First-principles data

Compound, Symmetry, System, Theory, Remark, Result
monolayer MoSe2 channel with a HfO1.71N0.19 dielectric, -, -, r2SCAN with hybrid band edges, a learned potential made the glass; this method failed its lab check, electron barrier from MoSe2 into HfO1.71N0.19 1.956 eV; hole barrier from MoSe2 into HfO1.71N0.19 1.54 eV
monoclinic BaCuSi2P3, "P21/m, no. 11", silicon monovacancy, r2SCAN with HSE06 band edges, further charges may be stable, transition level ε(+2/0) measured from the VBM 0.30 eV; transition level ε(+2/0) measured down from the CBM 0.84 eV
orthorhombic Hf2ZrCrN4, "Pmmm, no. 47", -, PET-OMat-S (machine-learned potential), without LO-TO splitting, ω_max(Γ) 568 cm⁻¹
trigonal ordered Mg0.5Cd0.5S, "P3m1, no. 156", -1% (10-10) biaxial strain, HSE, -, CBM effective mass 0.22 m0
Pnma Nb2C (100)/R-3m KSmS2 (10-11) stack, -, -, r2SCAN+rVV10 with HSE06 band edges, this method failed a lab check: a barrier's change between two metals on one substrate; 4f levels left out, Schottky barrier to the conduction band 0.43 eV; Schottky barrier to the valence band 2.66 eV
amorphous Si-La-Ti-Al-O (cation ratio Si:La:Ti:Al = 50:21:19:10), -, -, r2SCAN+rVV10, a learned potential made the glass; this method failed its lab check; its conductivities tend to be low, Allen-Feldman thermal conductivity at 600 K 0.891 W/m-K
monoclinic KCaCdBr5, "C2/c, no. 15", -, r2SCAN+rVV10, -, electron DOS effective mass 0.42 m0; effective density of states in the conduction band at 300 K 6.9e+18 per cm³; gap to the next-higher conduction band 0.72 eV; valence-band hole effective mass 2.5 m0; m_dh* 2.8 m0; N_V (300 K) 1.2e+20 per cm³
wurtsalt ZnZrN2, P3m1, interstitial Zr, r2SCAN with HSE06 band edges, further charges may be stable, transition level ε(+4/+3) measured from the VBM 2.06 eV; transition level ε(+4/+3) measured down from the CBM 1.15 eV
TlNO3-III(010), -, "terminated by a half-occupied layer of Tl over O, N2O4, O, 2 Tl and O, from the bulk band edges", r²SCAN, -, VBM depth below vacuum 6.15 eV
rhombohedral Cu3PtO6, "R3, no. 146", -, r²SCAN, -, stiffness matrix element C15 18.6 GPa
Ba2PtNiS6, Fm-3m, -, r²SCAN, -, atomic volume 21.4 Å³ per atom
monoclinic TaW4Mo, "P21/m, no. 11", -, r²SCAN, -, mean atoms-in-molecules (AIM) basin volume for Ta 14.4 Å^3; mean atoms-in-molecules (AIM) basin volume for W 16.6 Å^3; mean atoms-in-molecules (AIM) basin volume for Mo 16.0 Å^3